Calculations on CaSrZr2O6 [I-42m] (pressure: 4 GPa) with G0W0+BSE yield a binding energy of the first direct exciton of 0.544 eV, a photon energy of the first optically allowed exciton resonance of 5.590 eV and a refractive index at 589 nm including excitonic effects of 2.034.